Within r2SCAN+rVV10, cubic CePtBi (F-43m) (at 300 K) is found to have a frequency below which heat is carried (50%) of 41 cm-1 and a frequency below which heat is carried (90%) of 89 cm-1.

Within DFT-r2SCAN, tetragonal CaMgSn (P4/nmm) (at 600 K) is found to have a frequency below which heat is carried (50%) of 60 cm-1 and a frequency below which heat is carried (90%) of 157 cm-1.

Within r2SCAN+rVV10, rhombohedral CsSmS2 (R-3m) (at 300 K) is found to have a frequency below which heat is carried (50%) of 49 cm-1 and a frequency below which heat is carried (90%) of 109 cm-1.

rhombohedral MgAl10O16 (R3m) (at 300 K) was studied in DFT-r2SCAN, where its frequency below which heat is carried (50%) equals 121 cm-1 and its frequency below which heat is carried (90%) equals 220 cm-1.

Within DFT-r2SCAN, orthorhombic lithium orthothioborate (Li3BS3) (Pnma) (at 600 K) is found to have a frequency below which heat is carried (50%) of 49 cm-1 and a frequency below which heat is carried (90%) of 122 cm-1.

Within DFT-r2SCAN, La3FeGaS7 (P63) (at 300 K) is found to have a frequency below which heat is carried (50%) of 34 cm-1 and a frequency below which heat is carried (90%) of 103 cm-1.

Within r2SCAN+U, SrFe3(P2O7)2 (P21/c) (at 600 K) is found to have a frequency below which heat is carried (50%) of 60 cm-1 and a frequency below which heat is carried (90%) of 199 cm-1.

orthorhombic Ga2CrSbO8 (Cmmm) (at 300 K) was studied in r2SCAN+U, where its frequency below which heat is carried (50%) equals 97 cm-1 and its frequency below which heat is carried (90%) equals 240 cm-1.

rhombohedral SrCeN2 (R-3m) (at 300 K) was studied in DFT-r2SCAN, where its frequency below which heat is carried (50%) equals 82 cm-1 and its frequency below which heat is carried (90%) equals 184 cm-1.

Within r2SCAN+U, trigonal Ga4Cr2O9 (P-3c1) (at 600 K) is found to have a frequency below which heat is carried (50%) of 87 cm-1 and a frequency below which heat is carried (90%) of 185 cm-1.

monoclinic barium carbonate (at 300 K) was studied in DFT-r2SCAN, where its frequency below which heat is carried (50%) equals 48 cm-1.

Within DFT-r2SCAN, orthorhombic trizirconium tetranitride (Zr3N4) (Pnma) (at 600 K) is found to have a frequency below which heat is carried (50%) of 107 cm-1 and a frequency below which heat is carried (90%) of 296 cm-1.

Within DFT-r2SCAN, triclinic CaSi2B2O8 (P-1) (at 600 K) is found to have a frequency below which heat is carried (50%) of 145 cm-1 and a frequency below which heat is carried (90%) of 735 cm-1.

Within r2SCAN+rVV10, monoclinic USb2O6 (C2/m) (at 300 K) is found to have a frequency below which heat is carried (50%) of 53 cm-1 and a frequency below which heat is carried (90%) of 262 cm-1.

SrYAgTe2S (Cmcm) (at 600 K) was studied in r2SCAN+rVV10, where its frequency below which heat is carried (50%) equals 35 cm-1 and its frequency below which heat is carried (90%) equals 102 cm-1.

Within DFT-r2SCAN, fluor-topaz (Al2SiO4F2) (at 300 K) is found to have a frequency below which heat is carried (50%) of 110 cm-1 and a frequency below which heat is carried (90%) of 277 cm-1.